Simulation summary

Ag3Au4 (Immm) by DFT (r2SCAN) => cell volume V (14 atoms) 243.9 Å³
Y3Rh2Pt (P4/mmm) by WC => cell volume V (Z = 1) 119.2 Å³